First-principles data

Calculations on matlockite-type BaFCl (space group P4/nmm, no. 129) (shear strain of +1.2% between the [001] and [110] directions) with PBEsol yield a lowest optical phonon at the zone centre (negative if imaginary) of 80.24 cm⁻¹, a mean electronic relative permittivity of 3.068 and a long-wavelength refractive index (mean over directions) of 1.752. In experiments on unstrained BaFCl (tetragonal, P4/nmm), the refractive index is 1.64 (at 589 nm, single index listed).
Calculations on CaCu4P2 (space group R-3m) (on the lattice of CaCu4As2) with HSE06 yield a lowest optical phonon at the zone centre (negative if imaginary) of 18.91 cm⁻¹.
Calculations on PdIrGe2 (space group Pmc21) with SevenNet-l3i5 (machine-learned potential) yield a lowest optical phonon at the zone centre (negative if imaginary) of 58.71 cm⁻¹.
With r2SCAN, we obtain for WPt5 (space group P-62m, no. 189) (under 3 GPa) a lowest optical phonon at the zone centre (negative if imaginary) of 76.08 cm⁻¹.